Calculated properties

[r2SCAN meta-GGA] Ba3CaGe2 (space group Ibam): incompressibility = 22 GPa
[r2SCAN+rVV10] La2SnO (space group P4/nmm, No. 129): incompressibility = 70 GPa
[PET-OMAD-S (machine-learned potential)] CuAgAs2S2 (space group Pmc21, No. 26), superlattice period 1 + 1: incompressibility = 64 GPa
[r2SCAN+U] MnPt3O6 (space group Cmmm): incompressibility = 217 GPa
[r2SCAN meta-GGA] Zr2CuIn (space group P4/mmm, No. 123): incompressibility = 111 GPa
[r2SCAN meta-GGA] Co3Ga (space group P4/mmm): incompressibility = 187 GPa
[MACE-MPA-0 (machine-learned potential)] Sr3Lu4O9 (space group R3, No. 146): incompressibility = 118 GPa
[PET-OMat-S (machine-learned potential)] Ti4ReSe8 (space group C2/m, No. 12): incompressibility = 68 GPa
[r2SCAN+rVV10] K4CaI6 (space group R-3c, No. 167): incompressibility = 14 GPa
[rVV10] ZrTi2SnS8 (space group P2/m, No. 10): incompressibility = 39 GPa
[r2SCAN+U] RaMgCrF7 (space group P21/c, No. 14): incompressibility = 64 GPa
[GGA-PBEsol] LiRh2Ga (space group Fm-3m, No. 225): incompressibility = 173 GPa
[EAM (force field)] CuPdAg4 (space group Pmmm): incompressibility = 119 GPa
[r2SCAN meta-GGA] BaMg3Au (space group P21/m, No. 11): incompressibility = 33 GPa
[r2SCAN+rVV10] C18H20N2NiO4 (space group P-1, No. 2): incompressibility = 14 GPa
[GGA-PBEsol] Y2Rh4Al3Ga (space group Amm2): incompressibility = 127 GPa
[r2SCAN meta-GGA] NbNi4Cu (space group F-43m, No. 216): incompressibility = 223 GPa
[r2SCAN meta-GGA] CaYPt4Si4 (space group P4mm): incompressibility = 152 GPa
[r2SCAN meta-GGA] V2MnB2 (space group P4/mbm, No. 127): incompressibility = 297 GPa
[r2SCAN+rVV10] C4H7K3O12P2 (space group P-1, No. 2): incompressibility = 21 GPa
[GGA-PBEsol] V4W (space group R-3m): incompressibility = 219 GPa
[r2SCAN meta-GGA] Li5BO4 (space group Pbca, No. 61): incompressibility = 98 GPa
[r2SCAN meta-GGA] CaZn5 (space group P6/mmm, No. 191): incompressibility = 73 GPa
[r2SCAN meta-GGA] SrPd6Ga4 (space group P-6m2): incompressibility = 129 GPa